Simulation summary

crystal; functional; remark; result
P63/mmc MoS2(0001) on P42/mnm GeO2(100), fit 2; r2SCAN+rVV10; -; "work of separation 0.308 J m-2; shortest interatomic distance across the interface 3.07 Å; dipole potential step across the interface -0.292 eV"
monoclinic HfTe3(001)/orthorhombic BaB2Se6(001) interface; r2SCAN+rVV10; this method failed a lab check: work of separation; work of separation 0.295 J m-2
cubic HoAs(100)/hexagonal LaGa2(10-12) interface; r2SCAN+rVV10; -; "work of separation 1.20 J m-2; shortest interatomic distance across the interface 2.49 Å; work function of HoAs minus that of LaGa2 0.00 eV"
hexagonal TaSi2(0001)/rhombohedral RbYS2(0001) interface; r2SCAN+rVV10; this method failed a lab check: work of separation; work of separation 0.30 J m-2